Simulation summary

crystal & space group & theory & result \\
\hline
S$_2$Se$_5$Y$_5$ & C2/m, monoclinic & r2SCAN+rVV10 & energy above hull 0.0 meV/atom; cohesive energy 5.70 eV/atom; states at Fermi level 0.13 per eV per atom; unenhanced Sommerfeld coefficient 3.7 mJ/(mol K²); density 5.05 g/cm³ \\
La$_3$Pt$_2$ & R$\bar{3}$, rhombohedral & r2SCAN meta-GGA & energy above hull 11 meV/atom; cohesive energy 5.68 eV/atom; states at Fermi level 0.89 per eV per atom; unenhanced Sommerfeld coefficient 10.45 mJ/(mol K²); density 9.59 g/cm³; formation energy with spin-orbit coupling -1.032 eV/atom \\